Calculated properties

Ti₅Si [No. 155] by DFT (r2SCAN) => hull distance 53 meV/atom, energy of cohesion 4.99 eV atom⁻¹, electronic DOS g(EF) 0.73 per eV per atom, unrenormalised electronic heat capacity coefficient 10.32 mJ/(mol K²), ρ 4.58 g/cm³
La₂TeI₂ [No. 166] by r2SCAN+rVV10 => S_vib(50 K) 51.0 J/(mol K), S_vib(100 K) 114.0 J/(mol K), S_vib(200 K) 193.0 J/(mol K), S_vib(298 K) 241.5 J/(mol K), S_vib(600 K) 327.5 J/(mol K), S_vib(1000 K) 391.0 J/(mol K)
Fe [No. 225] by PBEsol+DMFT => electronic specific-heat coefficient γ 7.422 mJ/(mol K²); vs observed: Fe (phase not stated): Sommerfeld coefficient = 5 mJ/(mol K²) (1 to 20 K)
La3NiSn3Ge2 [P-62m] by DFT (r2SCAN) => hull distance 122 meV/atom, energy of cohesion 4.48 eV atom⁻¹, electronic DOS g(EF) 0.54 per eV per atom, unrenormalised electronic heat capacity coefficient 11.52 mJ/(mol K²), ρ 7.26 g/cm³, ΔHf (incl. SOC) -0.703 eV atom⁻¹
amorphous Si₀.₄₇N₀.₄₃O₀.₁ (density 2.589 g/cm³) by r2SCAN+rVV10 (remark: a learned potential made the glass) => S_vib at room temperature 1.41 k_B per atom, zero point energy EZP 101 meV/atom
CeAl₄ [No. 139] by DFT (r2SCAN) => hull distance 29 meV/atom, energy of cohesion 4.01 eV atom⁻¹, electronic DOS g(EF) 0.74 per eV per atom, unrenormalised electronic heat capacity coefficient 8.75 mJ/(mol K²), ρ 4.00 g/cm³; vs observed: density = 4.253 g/cm³ (tetragonal, X-ray density)
TiGa₂Sn₂ [No. 224] by PET-MAD, harmonic, on a structure that the potential relaxed and DFT didn't => MLIP ratio of the top to the bottom of the first phonon gap (1 if gapless) 1.6, zero-point energy from a machine-learned potential 28.4 meV/atom, MLIP vibrational entropy S_vib at 298 K 184.0 J/(mol K)
Ti6TaAl5 [Cmmm] by DFT (r2SCAN) => hull distance 47 meV/atom, energy of cohesion 4.85 eV atom⁻¹, electronic DOS g(EF) 0.79 per eV per atom, unrenormalised electronic heat capacity coefficient 22.3 mJ/(mol K²), ρ 5.13 g/cm³, ΔHf (incl. SOC) -0.348 eV atom⁻¹
Sr₃Ag₃Ga [No. 12] by DFT (r2SCAN) => hull distance 42 meV/atom, energy of cohesion 2.72 eV atom⁻¹, electronic DOS g(EF) 0.64 per eV per atom, unrenormalised electronic heat capacity coefficient 10.64 mJ/(mol K²), ρ 5.39 g/cm³
AgCuSn2S4 [Fmm2] by DFT (r2SCAN) => hull distance 104 meV/atom, energy of cohesion 3.44 eV atom⁻¹, electronic DOS g(EF) 0.13 per eV per atom, unrenormalised electronic heat capacity coefficient 2.56 mJ/(mol K²), ρ 4.89 g/cm³, ΔHf (incl. SOC) -0.302 eV atom⁻¹
PdSn [P63/mmc] by DFT (r2SCAN) => hull distance 18 meV/atom, energy of cohesion 4.17 eV atom⁻¹, electronic DOS g(EF) 0.45 per eV per atom, unrenormalised electronic heat capacity coefficient 2.10 mJ/(mol K²), ρ 9.29 g/cm³, ΔHf (incl. SOC) -0.480 eV atom⁻¹
Ba₂NiP [No. 160] by PBEsol+DMFT => electronic specific-heat coefficient γ 7.216 mJ/(mol K²)
Cs₃Re₃S₄I₄ [No. 225] by r2SCAN+rVV10 => constant-volume heat capacity (Cv, 50 K) 158 J/(mol K), constant-volume heat capacity (Cv, 100 K) 231 J/(mol K), constant-volume heat capacity (Cv, 200 K) 301 J/(mol K), constant-volume heat capacity (Cv, 298 K) 325 J/(mol K), constant-volume heat capacity (Cv, 600 K) 343 J/(mol K), constant-volume heat capacity (Cv, 1000 K) 347 J/(mol K)
IrCo₈ [No. 139], under an applied pressure of 4 GPa by PBEsol+DMFT => electronic specific-heat coefficient γ 79.722 mJ/(mol K²)
CuHg₂GaS₄ [No. 82] by DFT-PBEsol => frequency of the lowest Γ-point optical mode (negative values denote imaginary frequencies) 36.64 cm-1, mean linear expansion coefficient α at room temperature 5.992 ppm/K, macroscopic Grüneisen parameter at room temperature 0.726, constant-pressure heat capacity (Cp) at room temperature 184.48 J/(mol K), entropy at 298.15 K 289.76 J/(mol K)
LaNiGe(100) [No. 129], t_film = 4.2 Å by PBEsol+DMFT => electronic specific-heat coefficient γ 11.628 mJ/(mol K²)
Zr2TeS3 [C2/m] by r2SCAN+rVV10 => S_vib(50 K) 21.0 J/(mol K), S_vib(100 K) 61.8 J/(mol K), S_vib(200 K) 136.2 J/(mol K), S_vib(298 K) 189.0 J/(mol K), S_vib(600 K) 288.6 J/(mol K), S_vib(1000 K) 364.2 J/(mol K)
fluorite-type NbH2 [Fm-3m] by DFT (r2SCAN) => S_vib(50 K) 2.4 J/(mol K), S_vib(100 K) 10.5 J/(mol K), S_vib(200 K) 24.3 J/(mol K), S_vib(298 K) 34.5 J/(mol K), S_vib(600 K) 61.2 J/(mol K), S_vib(1000 K) 90.6 J/(mol K)
LiGaGeO₄ [No. 148] by DFT (r2SCAN) => S_vib(50 K) 7.7 J/(mol K), S_vib(100 K) 29.4 J/(mol K), S_vib(200 K) 78.4 J/(mol K), S_vib(298 K) 121.8 J/(mol K), S_vib(600 K) 221.9 J/(mol K), S_vib(1000 K) 305.2 J/(mol K)
amorphous Al57Zn19Na14Si10 oxide by r2SCAN+rVV10 (remark: a learned potential made the glass) => S_vib at room temperature 2.00 k_B per atom, zero point energy EZP 83.3 meV/atom
L12 PaIr₃ by DFT (r2SCAN) => hull distance 0.0 meV/atom, energy of cohesion 7.83 eV atom⁻¹, electronic DOS g(EF) 0.42 per eV per atom, unrenormalised electronic heat capacity coefficient 4.00 mJ/(mol K²), ρ 20 g/cm³, ΔHf (incl. SOC) -0.917 eV atom⁻¹
C14H10Li2O6 [P21/c] by r2SCAN+rVV10 => constant-volume heat capacity (Cv, 50 K) 54 J/(mol K), constant-volume heat capacity (Cv, 100 K) 118 J/(mol K), constant-volume heat capacity (Cv, 200 K) 230 J/(mol K), constant-volume heat capacity (Cv, 298 K) 330 J/(mol K), constant-volume heat capacity (Cv, 600 K) 531 J/(mol K), constant-volume heat capacity (Cv, 1000 K) 646 J/(mol K)
Hf₄CoSi [No. 97] by PBEsol+DMFT => electronic specific-heat coefficient γ 14.196 mJ/(mol K²)
BaCaMo₄O₈ [No. 38], ε_[001] = +3.6%, uniaxial by PBEsol+DMFT => electronic specific-heat coefficient γ 13.23 mJ/(mol K²)